Calculated properties

crystal; system; theory; energy of substitution [eV]
MgZn2-type CaCd2; substitutional Na on the Ca site, sublattice concentration 1/12; DFT-HSE06; 0.65